First-principles data

ZnGa3ON3 (space group R3m)
functional: r2SCAN meta-GGA
magnetic moment per formula unit: 0.00 μB

Y2TiAlO6 (space group #225)
functional: DFT (PBEsol)
remark: another spin order may be lower
total magnetic moment per formula unit: 0.58 μB

Mn4Rh5C (space group #84)
functional: r2SCAN meta-GGA
magnetic moment per formula unit: 1.96 μB

V5Sb4 (space group I4/m)
functional: DFT (PBEsol)
total magnetic moment: 0.00 μB per formula unit

SbAs (space group #160)
functional: r²SCAN+D4
magnetic moment: 0.00 μB per formula unit

BiTa29N50 (space group #38)
functional: r2SCAN meta-GGA
total magnetic moment: 0.00 μB/formula unit

Co3CuAl3 (space group #8)
functional: DFT (PBEsol)
remark: doubtful; another spin order may be lower
magnetic moment: 2.37 μB per formula unit

Pd4Mn5 (space group #71)
functional: DFT (PBEsol)
remark: not the ground state
magnetic moment: 19.43 μB/formula unit